Calculated properties

Compound, Symmetry, Theory, Result
CoRb2Cl4, "Pnma, orthorhombic", r2SCAN+U+rVV10, P_s 0.0 μC/cm2
HfBiCa2O6, "R3, rhombohedral", r2SCAN, P_s 55.6 μC/cm2; upper bound on the polarization switching barrier 33.4 meV/atom; polar well depth ΔE per atom (upper bound) 26.8 meV/atom; upper limit of the intrinsic coercive field 20.1 MV/cm; nonpolar reference energy per atom above the polar state 26.8 meV/atom
CsBeAsO4, Pna21, r2SCAN, P_s 1.5 μC/cm2; upper bound on the polarization switching barrier 12.2 meV/atom; polar well depth ΔE per atom (upper bound) 12.2 meV/atom; upper limit of the intrinsic coercive field 128 MV/cm; nonpolar reference energy per atom above the polar state 12.2 meV/atom
Ca3O6S, "Cmc21, orthorhombic", r2SCAN, P_s 5.3 μC/cm2; upper bound on the polarization switching barrier 13.9 meV/atom; polar well depth ΔE per atom (upper bound) 13.9 meV/atom; upper limit of the intrinsic coercive field 49.5 MV/cm; nonpolar reference energy per atom above the polar state 13.9 meV/atom
ordered Hg0.5Zn0.5O, "Pna21, orthorhombic", r2SCAN, P_s 32.9 μC/cm2; upper bound on the polarization switching barrier 76.5 meV/atom; polar well depth ΔE per atom (upper bound) 76.5 meV/atom; upper limit of the intrinsic coercive field 35.9 MV/cm; nonpolar reference energy per atom above the polar state 76.5 meV/atom